Calculated properties

r2SCAN gives La$_4$CuO$_7$ (space group C2/m) an elastic stiffness constant C$_{44}$ of 43.5 GPa, an elastic stiffness constant C$_{55}$ of 58.5 GPa, an elastic stiffness constant C$_{66}$ of 87.9 GPa, an elastic stiffness constant C$_{15}$ of -1.4 GPa, an elastic stiffness constant C$_{25}$ of -10.7 GPa and an elastic stiffness constant C$_{35}$ of 24.9 GPa.
PBEsol gives In substituting for Ir in NbIr3 (space group Pm-3m) (1 in 24) a substitution energy E$_{sub}$ of 1.61 eV.
r2SCAN predicts that MgCdHg$_4$Te$_6$ (space group P3m1) (biaxial ε$_∥$ = +1%, (0001) plane) has a strain energy of 1.592 meV/atom and a mean in-plane stress σ$_∥$ (positive = tensile) of 0.703 GPa.
r2SCAN gives Cu$_2$AgSi$_3$P$_3$S$_3$ (space group P31m) a shear modulus of 44 GPa and a Young's modulus of elasticity of 114 GPa.
r2SCAN predicts that Y$_2$CuSe (space group R$\bar{3}$m) has a heat of formation of -1.06 eV per atom.
r²SCAN+rVV10 gives C$_8$H$_{15}$ClFNO$_4$ (space group P$\bar{1}$) a 2p-projected electron count per N site in the occupied bands of 4.0, a centre of gravity of the occupied N 2p states with respect to the top of the valence band of -6.86 eV, a 3p-projected electron count per Cl site in the occupied bands of 5.7, a centre of gravity of the occupied Cl 3p states with respect to the top of the valence band of -0.33 eV, a 2p-projected electron count per F site in the occupied bands of 5.3 and a centre of gravity of the occupied F 2p states with respect to the top of the valence band of -4.38 eV.
Measurements on GdTiO3 (Pnma) find a saturation moment per atom of 1.16 μB (at high field, magnetization). PBEsol predicts that perovskite GdTiO$_3$ (remark: doubtful) has a net spin moment of 1.20 μ_B/atom.
r²SCAN with spin–orbit coupling gives electron transport in ZnGa$_2$Te$_3$S (space group P1) a maximum power factor per unit relaxation time (PF/τ) for Seebeck magnitudes ≥ 100 μV/K at 300 K of 2.1 ×10¹⁰ W/(m K² s) and a maximum power factor per unit relaxation time (PF/τ) for Seebeck magnitudes ≥ 100 μV/K at 600 K of 19 ×10¹⁰ W/(m K² s).
r2SCAN gives ScInTe$_3$ (space group R3m) a calculated energy band gap of 0.87 eV.
HSE06 predicts that Cu(NO3)2·6H2O (space group P-1) has a largest absolute integrated magnetization in any Cu atomic sphere of 0.81 μB.
r²SCAN+rVV10 gives YScBrCl$_2$ (space group C2/m) an electron effective mass along [010] of 1.2 m₀, an effective electron mass at 5° to the c direction of 2.3 m₀ and an electron effective mass m* along a direction tilted 5° from the reciprocal axis a* of 5.1 m₀.
r²SCAN+rVV10 gives SrCr4Se8 (space group R-3m) (at 600 K) a 100 × F$_{cubic}$/F$_{harmonic}$ at classical thermal displacements of 29, a percentage of the inverse lifetime of heat-carrying phonons due to four-phonon collisions of 16 and a percentage of κ$_{lat}$ carried by phonon coherences of 15.
TASK gives Zr$_2$Sn$_2$PtS$_{10}$ (space group P$\bar{3}$m1) (P = 1 GPa) a calculated energy band gap of 1.09 eV.
LDA predicts that a sheet of GaSe (two layers, parallel, Se over a deeper Se) has an interlayer binding energy of the bilayer of 0.142 J/m².
r²SCAN+rVV10 gives MnNbS4 (space group P2/m) a bulk elastic modulus of 35 GPa.
r²SCAN+rVV10 predicts that Co$_3$PdSe$_8$ (space group C2/m) has a partial DOS of Co 3d states at E$_F$ per eV and Co atom of 0.61, a partial DOS of Pd 4d states at E$_F$ per eV and Pd atom of 0.11 and a partial DOS of Se 4p states at E$_F$ per eV and Se atom of 0.50.
HSE06 predicts that Sr$_{12}$Al$_{14}$O$_{33}$ (space group I$\bar{4}$) has a calculated energy band gap of 2.84 eV.
r2SCAN gives YHg3 (space group P63/mmc) (remark: metallic, and in good metals electrons carry most of the heat) an electronic thermal conductivity from the Wiedemann–Franz law at 300 K of 27 W/mK, a Pugh's ductility index (B/G) of 4.78, a longitudinal elastic wave velocity (v$_l$) of 2.70 km s⁻¹, a shear sound velocity of 1.09 km s⁻¹, an average speed of sound of 1.24 km s⁻¹, a θ$_{Debye}$ of 129 K and a minimum phonon thermal conductivity of 0.33 W/mK.
r2SCAN predicts that La2Cu3AgGa4 (space group P-4m2) has a V/N of 19.0 Å³ per atom.
r²SCAN+U gives Ag$_7$FeF$_{12}$ (space group R$\bar{3}$) a partial DOS of Ag 4d states at E$_F$ per eV and Ag atom of 0.52, a partial DOS of Fe 3d states at E$_F$ per eV and Fe atom of 0.026 and a partial DOS of F 2p states at E$_F$ per eV and F atom of 0.12.
r²SCAN+rVV10 predicts that ZrCl$_3$ (space group C2/m) has a net spin moment of 0.00 μ_B/atom.
r²SCAN+U shifted to the HSE06 gap gives Rb$_2$SrV$_3$F$_{12}$ (space group C2/m) a long-wavelength refractive index of 1.88, an optical dielectric constant of 3.54, a n(589 nm) of 1.28, a Δn (long-wavelength limit) of 0.776, a birefringence Δn at 589 nm of 0.578 and a direct absorption edge (α = 1 μm⁻¹) of 1.04 eV.
r2SCAN predicts that Cu$_{10}$Hg$_3$Zn$_2$Sn$_5$S$_{20}$ (space group C2) has a bulk elastic modulus of 74 GPa.
PBEsol with spin–orbit coupling gives Ag$_3$Sb (space group Pmm2) a maximum phonon energy of 19 meV.
r²SCAN+rVV10 with HSE06 band edges gives an I-for-Te substitution in InGa$_2$Te$_3$ (space group C2/m) (4i site at (0.47, 0, 0.68)) a zero-phonon energy for hole capture at a centre of charge -1 of 0.84 eV, a reorganization energy for hole capture by the q = -1 defect of 0.29 eV, an average phonon energy for hole capture in charge state -1 of 13 meV, a Huang–Rhys factor (lower bound) for hole capture in the -1 charge state of 22.3, a ΔE$_b$ (classical, nonradiative hole capture, q = -1) of 0.26 eV and a peak photon energy emitted if hole capture by the -1 charge state is radiative of 0.55 eV.
r²SCAN+rVV10 with HSE06 band edges gives SrGd$_2$O$_4$(100) with a WSe$_2$(0001) overlayer (remark: 4f levels left out) a barrier height for holes going from the film to the substrate of -0.03 eV and a barrier height for electrons going from the substrate to the film of -3.71 eV.
When RuAsS (P21/c) is measured, the density is 7.08 g/cm³ (arsenopyrite type, 298 K, X-ray density). r²SCAN+rVV10 predicts that arsenopyrite-type RuAsS has a density of 7.15 g/cm³, an energy relative to the most stable decomposition products of -17 meV/atom and an E$_{coh}$ of 4.90 eV per atom.
HSE06 predicts that C$_{20}$H$_{28}$CoN$_4$O$_{12}$ (space group P$\bar{1}$) has a calculated energy band gap of 3.77 eV.
When SiO2 (α) is measured, the formation enthalpy is -910.86 kJ/mol (298 K). r2SCAN predicts that SiO$_2$ (space group C2/m) has a heat of formation of -2.78 eV per atom.
r²SCAN+rVV10 predicts that C$_{10}$H$_{20}$F$_2$N$_2$O$_2$Si$_2$ (space group P2$_1$/c) has a V$_{zz}$ at the N nucleus of -8.16 ×10²¹ V/m², a N quadrupolar asymmetry parameter η$_Q$ of 0.13, a magnitude of C$_Q$(N) of 4.03 MHz, a max. NQR freq. (N) of 3.16 MHz, a V$_{zz}$ at the Si nucleus of 8.43 ×10²¹ V/m² and a Si quadrupolar asymmetry parameter η$_Q$ of 0.28.
r²SCAN+rVV10 gives amorphous Si44Te56 (remark: a learned potential made the glass; this method failed its lab check; its conductivities tend to be low) an Allen–Feldman thermal conductivity κ$_{AF}$ at 300 K of 0.129 W/mK and a thermal diffusivity at 300 K of 0.115 mm²/s.
r2SCAN gives Be$_2$AsN$_3$ (space group Imm2) a V/N of 8.6 Å³ per atom.